orthorhombic Y2Co2NiB6 (yttrium cobalt nickel boride) (Cmmm, #65) by r2SCAN meta-GGA -> mean Bader charge (Y) 1.81 e, mean Bader charge (Co) -0.07 e, mean Bader charge (Ni) -0.20 e, mean Bader charge (B) -0.55 e
monoclinic As4Te5 (P21/m, #11) by HSE06+D3 -> shortest distance from As to its first shell of neighbours 2.496 Å, longest distance from As to its first shell of neighbours 2.628 Å
tetragonal SmMn2Ge2 (samarium manganese germanide) (I4/mmm, #139) by r2SCAN meta-GGA -> shear modulus 54.6 GPa, Young's modulus 135 GPa, Poisson ratio 0.23, density 7.25 g/cm³, hydrostatic bulk modulus 84.3 GPa, universal anisotropy index 0.00
tetragonal RuO2(100) grown on tetragonal ZnF2(110), fit 3 by r²SCAN+rVV10 (remark: this method failed a lab check: work of separation) -> work of separation 1.23 J/m²
rhombohedral zirconium disulphide (R-3m, #166) by r²SCAN+rVV10 -> lowest optical phonon at the zone centre (negative if imaginary) 161.1 cm⁻¹
tetragonal PmBiO2Br2 (P4mm, #99) by r²SCAN+rVV10 shifted to the HSE06 gap -> refractive index at long wavelengths 2.28, electronic permittivity 5.19, refractive index at 589 nm 2.36, birefringence at long wavelengths 0.114, birefringence at 589 nm 0.126, Abbe number 20
θ-CuAl2 (I4/mcm), dilute V solute by r2SCAN meta-GGA (remark: it replaces Al) -> heat of solution at saturation 1.64 eV, change of volume -1.1 Å³ per solute atom, solute moment 2.0 μB
ThC (C2/m) by r2SCAN meta-GGA (remark: the magnetic order is undecided) -> largest atomic moment 0.08 μB, magnetisation 0.09 T, size of the spin polarisation at Fermi level 30 %